Calculated properties

Q: What does r2SCAN give for UReC2 [#62]?
A: The D_calc is 15.09 g/cm3, the energy relative to competing phases is -4 meV atom⁻¹, the E_coh per atom is 7.32 eV per atom and the Fermi-level density of states is 0.48 per eV per atom.

Task: estimate the r2SCAN result for PbInBr3 [R-3].
Answer: D_calc 4.78 g/cm3 and E_coh per atom 2.76 eV per atom